Computed values

- Sn3Fe in Cmce, orthorhombic: r2SCAN volume of the conventional unit cell (Z = 8) 730.9 Å³, volume per atom 22.84 Å³
- Ti2ZrSrBa2O9 in P-3m1, trigonal: rigid-ion Morse (force field) volume of the conventional unit cell 198.0 Å³, number of formula units Z 1
- Heusler ScPd2Sn in Fm-3m: r2SCAN volume of the conventional unit cell (16 atoms) 280.0 Å³
- C23H12F3NO6S4 in P-1: rVV10 volume of the conventional unit cell 1091 Å³, number of formula units Z 2
- rocksalt sodium fluoride: PBE volume of the conventional unit cell 104.8 Å³, number of atoms in the cell 8
- Zn3PI3 in Pm, monoclinic: r2SCAN+rVV10 volume of the conventional unit cell (Z = 1) 204.7 Å³
- USiSe in I4/mmm: r2SCAN volume of the conventional unit cell (12 atoms) 260.9 Å³, volume per atom 21.74 Å³
- thorium germanate in I41/a, tetragonal: HSE06 volume of the conventional unit cell (Z = 4) 304.3 Å³
- PtFeTe4 in P2/m, monoclinic: SevenNet-0 (machine-learned potential) volume of the conventional unit cell (6 atoms) 146.0 Å³, volume per atom 24.33 Å³
- tin disulfide in Fd-3m, cubic: PET-OMat-S (machine-learned potential) volume of the conventional unit cell 1163 Å³, number of atoms in the cell 48, volume per atom 24.23 Å³
- molybdenum trioxide-II: r2SCAN+D4 volume of the conventional unit cell 100.5 Å³, number of formula units Z 2, volume per atom 12.56 Å³
- PdFeMn in Fmm2, orthorhombic: PBE volume of the conventional unit cell 156.3 Å³, number of atoms in the cell 12, volume per atom 13.02 Å³
- MoPAs in Cm: PBE volume of the conventional unit cell (Z = 4) 193.2 Å³, volume per atom 16.10 Å³
- MgZn3Ga2Sb2N8 in P1: r2SCAN+rVV10 volume of the conventional unit cell 199.4 Å³, number of formula units Z 1
- ordered KTe0.5S1.5 in Cc, monoclinic: r2SCAN volume of the conventional unit cell 757.7 Å³, number of atoms in the cell 24
- Ti2ZrBa3O9 in Amm2, orthorhombic: PBEsol volume of the conventional unit cell (Z = 2) 396.9 Å³